## magnesium lead tin selenide MgPb2SnSe4 (No. 10)
DFT (r2SCAN) results
volume of the conventional unit cell: 213.9 Å³
number of atoms in the cell: 8

## MnP-type IrSi (Pnma)
DFT (PBEsol) results
unit-cell volume (Z = 4): 112.0 Å³

## lithium nickel aluminum oxide Li3Ni4Al3O10 (No. 6)
r²SCAN+U results
volume of the unit cell (40 atoms): 346.8 Å³
volume per atom: 8.670 Å³

## BaSiO3 (No. 57)
r²SCAN+rVV10 results
unit-cell volume (20 atoms): 284.0 Å³

## Hg2GeTe4 (No. 82)
r²SCANh results
cell volume V (14 atoms): 467.6 Å³
volume per atom: 33.40 Å³

## NaCl-type GdAs
r²SCAN+D3 results
unit cell volume (Z = 4): 200.4 Å³

## Ti3Ag intermetallic (No. 129)
DFT (r2SCAN) results
volume of the unit cell (8 atoms): 137.8 Å³

## CsMnSe2O8 (No. 12)
DFT (r2SCAN) results
volume of the conventional unit cell (Z = 2): 410.4 Å³